## MoSi2-type Au2Al (I4/mmm)
r2SCAN results
conventional cell volume (6 atoms): 98.33 Å³

## orthorhombic cesium gold oxide (CsAuO) (Cmcm)
r2SCAN results
conventional cell volume (12 atoms): 368.6 Å³
volume per atom: 30.72 Å³

## monoclinic cesium potassium scandium fluoride (CsK2ScF6) (P2_1/c)
r2SCAN results
conventional cell volume (Z = 2): 383.4 Å³

## monoclinic TaNbAsP (Cm)
SevenNet-0 (machine-learned potential) results
conventional cell volume: 271.3 Å³
number of formula units Z: 4

## rhombohedral dibarium nitride (Ba2N) (R-3m)
PBE+D3(BJ) results
conventional cell volume (hexagonal axes): 302.7 Å³
number of atoms in the cell: 9

## orthorhombic C14H9I (Pnma)
PET-OMAD-S+D3(BJ) (machine-learned potential) results
conventional cell volume: 998.9 Å³
number of atoms in the cell: 96

## orthorhombic La5Ru2Ag2 intermetallic (Cmce)
r2SCAN results
conventional cell volume (Z = 4): 986.0 Å³

## monoclinic aluminum iridium chloride (AlIrCl6) (P2/c)
r2SCAN+rVV10 results
conventional cell volume: 352.8 Å³
number of atoms in the cell: 16

## eulytite (bismuth orthosilicate)
PBE results
conventional cell volume (76 atoms): 1143 Å³

## orthorhombic indium tantalate (InTaO4) (Cmmm)
HSE06 results
conventional cell volume: 148.3 Å³
number of formula units Z: 2
volume per atom: 12.35 Å³

## trigonal Ti2CN (P-3m1)
MACE-MPA-0 (machine-learned potential) results
conventional cell volume (Z = 1): 39.32 Å³
volume per atom: 9.830 Å³

## monoclinic Ca4Y2GeSe5 (C2/m)
r2SCAN results
conventional cell volume: 623.5 Å³
number of formula units Z: 2